First-principles data

r²SCAN+rVV10 gives trigonal Ra₂NH (space group No. 164) an elastic constant (C11) of 67.6 GPa, an elastic constant (C12) of 36.2 GPa, an elastic constant (C13) of 8.3 GPa, an elastic constant (C33) of 57.0 GPa, an elastic constant (C44) of 17.7 GPa and an elastic constant (C14) of 3.7 GPa. r2SCAN meta-GGA gives PrY3S6 (space group P21/m) an elastic constant (C11) of 126 GPa, an elastic constant (C12) of 38.0 GPa, an elastic constant (C13) of 55.3 GPa, an elastic constant (C22) of 133 GPa, an elastic constant (C23) of 51.2 GPa and an elastic constant (C33) of 137 GPa. r2SCAN meta-GGA predicts that low-cristobalite AlPO₄ (space group No. 20) has an elastic constant (C11) of 41.4 GPa, an elastic constant (C12) of 4.7 GPa, an elastic constant (C13) of -4.9 GPa, an elastic constant (C22) of 41.9 GPa, an elastic constant (C23) of -4.8 GPa and an elastic constant (C33) of 36.5 GPa. r2SCAN meta-GGA gives monoclinic Ag₄Mg₇La₃ (space group No. 12) an elastic constant (C11) of 73.5 GPa, an elastic constant (C12) of 41.7 GPa, an elastic constant (C13) of 33.7 GPa, an elastic constant (C22) of 74.6 GPa, an elastic constant (C23) of 41.6 GPa and an elastic constant (C33) of 62.9 GPa. r2SCAN meta-GGA gives monoclinic Fe₂Ba₂Si₂C (space group No. 12) an elastic constant (C11) of 117 GPa, an elastic constant (C12) of 6.6 GPa, an elastic constant (C13) of 24.2 GPa, an elastic constant (C22) of 100 GPa, an elastic constant (C23) of 31.3 GPa and an elastic constant (C33) of 66.8 GPa. r2SCAN meta-GGA gives monoclinic CaRuP₂O₈ (space group No. 12) an elastic constant (C44) of 78.1 GPa, an elastic constant (C55) of 54.4 GPa, an elastic constant (C66) of 49.1 GPa, an elastic constant (C15) of -27.5 GPa, an elastic constant (C25) of -24.8 GPa and an elastic constant (C35) of -11.9 GPa. r2SCAN meta-GGA gives Pr3Si2O7Cl3 (space group P21) an elastic constant (C11) of 152 GPa, an elastic constant (C12) of 62.8 GPa, an elastic constant (C13) of 63.3 GPa, an elastic constant (C22) of 148 GPa, an elastic constant (C23) of 55.6 GPa and an elastic constant (C33) of 158 GPa. r2SCAN meta-GGA gives tetragonal InZn₂SrGe (space group No. 107) an elastic constant (C11) of 95.9 GPa, an elastic constant (C12) of 33.1 GPa, an elastic constant (C13) of 33.4 GPa, an elastic constant (C33) of 109 GPa, an elastic constant (C44) of 32.2 GPa and an elastic constant (C66) of 31.0 GPa. r²SCAN+U predicts that alluaudite-like NaCo₃H₂P₃O₁₂ has an elastic constant (C44) of 38.5 GPa, an elastic constant (C55) of 54.9 GPa, an elastic constant (C66) of 43.5 GPa, an elastic constant (C15) of 5.3 GPa, an elastic constant (C25) of 2.0 GPa and an elastic constant (C35) of -6.6 GPa. r2SCAN meta-GGA predicts that rhombohedral TiHfMg₂ (space group No. 160) has an elastic constant (C11) of 138 GPa, an elastic constant (C12) of 52.0 GPa, an elastic constant (C13) of 19.9 GPa, an elastic constant (C33) of 149 GPa, an elastic constant (C44) of 34.3 GPa and an elastic constant (C14) of -13.5 GPa. r²SCAN+rVV10 predicts that tetragonal PuP₂S₆ (space group No. 84) has an elastic constant (C11) of 37.8 GPa, an elastic constant (C12) of 4.1 GPa, an elastic constant (C13) of 17.8 GPa, an elastic constant (C33) of 81.1 GPa, an elastic constant (C44) of 14.7 GPa and an elastic constant (C66) of 3.8 GPa. r2SCAN meta-GGA predicts that Rh2CuSn2 (space group Pmma) has an elastic constant (C44) of 70.7 GPa, an elastic constant (C55) of 7.8 GPa and an elastic constant (C66) of 76.1 GPa. r2SCAN meta-GGA predicts that BaTaVO6 (space group P3) has an elastic constant (C15) of 19.2 GPa. r2SCAN meta-GGA predicts that orthorhombic CuNiLa (space group No. 51) has an elastic constant (C11) of 112 GPa, an elastic constant (C12) of 56.6 GPa, an elastic constant (C13) of 92.9 GPa, an elastic constant (C22) of 93.2 GPa, an elastic constant (C23) of 59.3 GPa and an elastic constant (C33) of 116 GPa. r2SCAN meta-GGA predicts that tetragonal AlPdTa (space group No. 107) has an elastic constant (C11) of 306 GPa, an elastic constant (C12) of 130 GPa, an elastic constant (C13) of 141 GPa, an elastic constant (C33) of 278 GPa, an elastic constant (C44) of 121 GPa and an elastic constant (C66) of 56.4 GPa. r2SCAN meta-GGA gives tetragonal AlNi₆Mn (space group No. 123) an elastic constant (C11) of 356 GPa, an elastic constant (C12) of 64.3 GPa, an elastic constant (C13) of 157 GPa, an elastic constant (C33) of 268 GPa, an elastic constant (C44) of 144 GPa and an elastic constant (C66) of 53.1 GPa. r²SCAN+U predicts that triclinic TaMnMg₂O₆ (space group No. 1) has an elastic constant (C44) of 84.0 GPa, an elastic constant (C55) of 96.3 GPa, an elastic constant (C66) of 97.3 GPa, an elastic constant (C14) of 3.7 GPa, an elastic constant (C15) of -6.8 GPa and an elastic constant (C16) of 14.6 GPa. r2SCAN meta-GGA gives orthorhombic Nb₃Sc₂Ge₄ (space group No. 62) an elastic constant (C44) of 99.9 GPa, an elastic constant (C55) of 85.2 GPa and an elastic constant (C66) of 73.7 GPa. r2SCAN meta-GGA gives orthorhombic In₂Ca₅P₆ (space group No. 55) an elastic constant (C11) of 119 GPa, an elastic constant (C12) of 23.1 GPa, an elastic constant (C13) of 27.0 GPa, an elastic constant (C22) of 110 GPa, an elastic constant (C23) of 35.4 GPa and an elastic constant (C33) of 124 GPa. r2SCAN meta-GGA predicts that L21 InCu₂Pr has an elastic constant (C11) of 136 GPa, an elastic constant (C12) of 59.1 GPa and an elastic constant (C44) of 26.4 GPa. r2SCAN meta-GGA predicts that hexagonal Ga₃RhCo₂Zr₃ (space group No. 189) has an elastic constant (C11) of 243 GPa, an elastic constant (C12) of 101 GPa, an elastic constant (C13) of 123 GPa, an elastic constant (C33) of 175 GPa and an elastic constant (C44) of 88.1 GPa. r2SCAN meta-GGA predicts that SrRuO3 (space group Cm) (remark: elastically unstable) has an elastic constant (C46) of -3.1 GPa. r2SCAN meta-GGA predicts that triclinic AgCu₇ (space group No. 2) has an elastic constant (C44) of 64.0 GPa, an elastic constant (C55) of 48.1 GPa, an elastic constant (C66) of 56.9 GPa, an elastic constant (C14) of -7.6 GPa, an elastic constant (C15) of 21.0 GPa and an elastic constant (C16) of 12.5 GPa. r²SCAN+rVV10 gives monoclinic PdGeSe₃ (space group No. 12) an elastic constant (C44) of 22.1 GPa, an elastic constant (C55) of 5.5 GPa, an elastic constant (C66) of 7.8 GPa, an elastic constant (C15) of 0.3 GPa, an elastic constant (C25) of -0.5 GPa and an elastic constant (C35) of 0.0 GPa. r²SCAN+rVV10 predicts that triclinic Nb₂CrSe₆ (space group No. 2) has an elastic constant (C11) of 105 GPa, an elastic constant (C12) of 14.3 GPa, an elastic constant (C13) of 15.8 GPa, an elastic constant (C22) of 40.8 GPa, an elastic constant (C23) of 31.2 GPa and an elastic constant (C33) of 62.0 GPa. r2SCAN meta-GGA gives hexagonal MnVB (space group No. 189) an elastic constant (C11) of 587 GPa, an elastic constant (C12) of 165 GPa, an elastic constant (C13) of 172 GPa, an elastic constant (C33) of 535 GPa and an elastic constant (C44) of 238 GPa. r2SCAN meta-GGA gives HfTaGa (space group Ima2) an elastic constant (C11) of 308 GPa, an elastic constant (C12) of 96.7 GPa, an elastic constant (C13) of 98.1 GPa, an elastic constant (C22) of 275 GPa, an elastic constant (C23) of 110 GPa and an elastic constant (C33) of 274 GPa. r²SCAN+U gives BaMn2Ru4O11 (space group C2/c) an elastic constant (C11) of 286 GPa, an elastic constant (C12) of 141 GPa, an elastic constant (C13) of 120 GPa, an elastic constant (C22) of 276 GPa, an elastic constant (C23) of 105 GPa and an elastic constant (C33) of 202 GPa. r²SCAN+rVV10 gives monoclinic C₈H₁₂Cl₂CuN₆ (space group No. 14) an elastic constant (C46) of 3.0 GPa. r2SCAN meta-GGA gives TmZnAl (space group P63/mmc) an elastic constant (C11) of 180 GPa, an elastic constant (C12) of 41.3 GPa, an elastic constant (C13) of 50.2 GPa, an elastic constant (C33) of 99.0 GPa and an elastic constant (C44) of 71.6 GPa. r2SCAN meta-GGA gives tetragonal Ru₅FeTi₄ (space group No. 123) an elastic constant (C11) of 425 GPa, an elastic constant (C12) of 135 GPa, an elastic constant (C13) of 129 GPa, an elastic constant (C33) of 424 GPa, an elastic constant (C44) of 95.1 GPa and an elastic constant (C66) of 103 GPa. r2SCAN meta-GGA predicts that monoclinic Ga₄Au₂Sc₃ (space group No. 12) has an elastic constant (C11) of 167 GPa, an elastic constant (C12) of 83.2 GPa, an elastic constant (C13) of 57.0 GPa, an elastic constant (C22) of 202 GPa, an elastic constant (C23) of 68.0 GPa and an elastic constant (C33) of 167 GPa.